Calculated properties

SrCa$_{2}$GeO (No. 123) | r2SCAN meta-GGA | volume of the unit cell (Z = 1) 112.4 Å³ | volume per atom 22.49 Å³
Ru$_{2}$IrCo$_{4}$ (No. 160) | GGA-PBEsol | volume of the unit cell (hexagonal axes) 251.8 Å³ | number of formula units Z 3